Compound	Space group	System	Theory	Remark	Result
LuFCl2	C2/c	at 12 GPa	r2SCAN	-	atomic volume 17.0 Å³ per atom
cobalt rhenium oxide (CoReO4)	Cmmm, no. 65	-	r2SCAN+U shifted to the HSE06 gap	-	theoretical onset–gap separation (E_onset − E_gap) 0.29 eV; direct absorption onset at α = 10 μm⁻¹ 2.63 eV; α_dir(589 nm) 0.00 per μm; photovoltaic efficiency limit of a 0.5 μm film from direct optical transitions 14.3 %
C17H13ClN4O	P-1	-	r2SCAN+rVV10 shifted to the HSE06 gap	-	theoretical onset–gap separation (E_onset − E_gap) 0.05 eV; direct absorption onset at α = 10 μm⁻¹ 2.79 eV; α_dir(589 nm) 0.00 per μm; photovoltaic efficiency limit of a 0.5 μm film from direct optical transitions 7.4 %
Pd3Ag5	Cmmm	Au substituting for Ag (site 2 of 3), 1 in 20	r2SCAN+SOC	-	density of electronic states g(E) within roughly 0.4 eV on either side of the Fermi level 0.360 states/eV per atom
silver manganese selenide (AgMn2Se4)	Fd-3m, no. 227	-	r2SCAN	metallic, and in good metals electrons carry most of the heat	bulk-to-shear modulus ratio 4.44; longitudinal acoustic velocity 3.84 km/s; transverse acoustic velocity 1.60 km/s; Debye-averaged speed of sound 1.81 km/s; characteristic Debye temperature Θ 192 K; minimum lattice thermal conductivity κ_min 0.50 W/m-K
CaLaAgAl	F-43m	-	r2SCAN	-	distance between the nearest calcium and silver atoms 3.27 Å; distance between the nearest calcium and aluminum atoms 3.27 Å; distance between the nearest lanthanum and silver atoms 3.27 Å
RbPSeS2	Immm	-	r2SCAN+rVV10	-	theoretical direct gap Eg^dir 1.63 eV
scandium titanium boride (ScTi2B6)	P6/mmm, no. 191	on the lattice of ScV2B6	r2SCAN-L	-	density of electronic states g(E) within roughly 0.2 eV on either side of the Fermi level 0.181 states/eV per atom